DFT results

We ran r2SCAN meta-GGA on the (110) facet of Ti2RuOs (Fm-3m, no. 225) and found that its surface formation energy is 2.98 J/m².
We ran r2SCAN meta-GGA on the (110) facet of Sr2CuF6 (Cmce, no. 64) (half a layer of F termination above Sr) and found that its surface formation energy is 0.66 J/m².
When the (210) facet of Li4MgPd6Ag4Si16 (F-43m, no. 216) is calculated with r2SCAN meta-GGA (remark: perhaps lowered by a distortion), the surface formation energy is 0.99 J/m².
We ran r2SCAN+rVV10 on the (001) surface of Cs2Sr2Ta3O10 (I4/mmm) and found that its surface formation energy is 0.13 J/m².
When the (10-11) surface of Ta7Fe6 (R-3m) (8.4 Å film) is calculated with r2SCAN meta-GGA (remark: doubtful), the surface formation energy is 2.99 J/m².
We ran r2SCAN+rVV10 on the (112) facet of ordered CdTe0.5Se0.5 (P-4m2, no. 115) and found that its surface formation energy is 0.40 J/m².
When the (010) facet of VNiGe (P21/m, no. 11) (10.1 Å thick layer) is calculated with DFT (PBEsol), the surface formation energy is 2.19 J/m².
When the (0001) facet of Ni3Ga2Al (P-6m2, no. 187) (non-spin-polarized) is calculated with r2SCAN meta-GGA, the surface formation energy is 1.63 J/m².
When the (010) facet of Ag2CdSiSe3S (Cm, no. 8) is calculated with r2SCAN meta-GGA, the surface formation energy is 0.41 J/m².
When the (11-20) facet of LaOs (P63/mmc, no. 194) is calculated with DFT-LDA, the surface formation energy is 1.31 J/m².
We ran HISS on the (10-10) surface of PtAs (P63/mmc) (13.4 Å film) (remark: doubtful: it includes the strain energy of another functional's geometry) and found that its surface formation energy is 0.61 J/m².
When the (331) facet of half-Heusler MgCuSb (F-43m, no. 216) is calculated with r2SCAN meta-GGA, the surface formation energy is 0.94 J/m².
When the (310) facet of SnBi (I-4m2, no. 119) is calculated with RPBE, the surface formation energy is 0.22 J/m².
We ran r2SCAN meta-GGA on the (0001) facet of Nb6Zn7 (R-3m, no. 166) and found that its surface formation energy is 2.12 J/m².
We ran r2SCAN meta-GGA on the (11-22) facet of CsNbTeO6 (P312, no. 149) and found that its surface formation energy is 0.46 J/m².
When the (001) surface of Rh3Al2 (I4/mmm) is calculated with r2SCAN meta-GGA, the surface formation energy is 2.14 J/m².
When the (210) facet of ErIrGa (Pnma, no. 62) is calculated with r2SCAN meta-GGA, the surface formation energy is 1.33 J/m².
When the (114) surface of ZnGaPbSb3 (Imm2) is calculated with r2SCAN+rVV10, the surface formation energy is 0.59 J/m².
We ran r2SCAN meta-GGA on the (100) facet of Ag7MnO12 (F-43m, no. 216) (non-spin-polarized) and found that its surface formation energy is 0.71 J/m².
We ran r2SCAN+rVV10 on the (001) facet of Au2S3 (C2, no. 5) and found that its surface formation energy is 0.17 J/m².
When the (101) facet of PbAlO(BO3) (Pnma, no. 62) (O termination above B, Pb, 2 O, Pb and O) is calculated with r2SCAN meta-GGA, the surface formation energy is 0.80 J/m².
We ran r2SCAN meta-GGA on the (110) facet of Na2GeO3 (Cc, no. 9) (remark: perhaps lowered by a distortion) and found that its surface formation energy is 0.79 J/m².
We ran r2SCAN+rVV10 on the (100) facet of Cs2ZnBr4 (Pnma, no. 62) (Br termination above Cs) and found that its surface formation energy is 0.23 J/m².
We ran DFT (PBEsol) on the (001) surface of Bi7Pt10O24 (P1) and found that its surface formation energy is 0.58 J/m².